## Co2RhAl8 in Immm
r²SCAN results
C44: 106 GPa
C55: 82.4 GPa
C66: 104 GPa

## CrMn₂Se₄ in P-1
r²SCAN results
C24: 1.7 GPa
C25: 4.7 GPa
C26: -5.3 GPa
C34: -0.8 GPa
C35: 9.3 GPa
C36: -4.2 GPa

## YScS2 in R-3m
r²SCAN results
C11: 168 GPa
C12: 54.9 GPa
C13: 82.6 GPa
C33: 144 GPa
C44: 82.1 GPa
C14: 35.0 GPa

## Ba₆Se₅ in C2/m
r2SCAN+rVV10 results
C46: 8.7 GPa

## NiCoSi in Pnma
r²SCAN results
C44: 108 GPa
C55: 80.8 GPa
C66: 113 GPa

## In₂Ba₁₃ in P-1
r²SCAN results
C24: 1.2 GPa
C25: 1.1 GPa
C26: 1.2 GPa
C34: 1.1 GPa
C35: -2.3 GPa
C36: -1.0 GPa

## rankinite (Ca₃Si₂O₇)
r²SCAN results
C44: 52.0 GPa
C55: 63.5 GPa
C66: 41.4 GPa
C15: 4.1 GPa
C25: -6.6 GPa
C35: 0.3 GPa

## SrZnSb in C2/m
r2SCAN+rVV10 results
C11: 106 GPa
C12: 27.9 GPa
C13: 18.4 GPa
C22: 69.7 GPa
C23: 26.0 GPa
C33: 70.4 GPa

## RhLa₂Ge in Amm2
r²SCAN results
C44: 22.4 GPa
C55: 24.0 GPa
C66: 17.2 GPa

## Ba2SrAl2As4 in C2/m
r2SCAN+rVV10 results
C44: 17.8 GPa
C55: 21.0 GPa
C66: 30.5 GPa
C15: 4.2 GPa
C25: -0.2 GPa
C35: 9.4 GPa

## Cu₂PtY₈ in C2/m
r²SCAN results
C44: 32.6 GPa
C55: 7.1 GPa
C66: 37.0 GPa
C15: -1.5 GPa
C25: 0.1 GPa
C35: -7.7 GPa

## C₁₄H₁₁ErN₂O₁₁ in P-1
r2SCAN+rVV10 results
C44: 9.0 GPa
C55: 12.7 GPa
C66: 18.6 GPa
C14: -5.3 GPa
C15: 0.4 GPa
C16: -8.7 GPa

## Ru₆Mn₅V in Cmmm
r²SCAN results
C11: 388 GPa
C12: 92.4 GPa
C13: 162 GPa
C22: 387 GPa
C23: 164 GPa
C33: 312 GPa

## Zn₂AuSr₅ in I4/mcm
r²SCAN results
C11: 41.7 GPa
C12: 17.3 GPa
C13: 16.6 GPa
C33: 40.3 GPa
C44: 10.4 GPa
C66: 11.1 GPa

## Zr4AgSi4 in C2/m
r²SCAN results
C46: 7.9 GPa

## Pd₈MnMg₂ in C2/m
r²SCAN results
C46: -0.7 GPa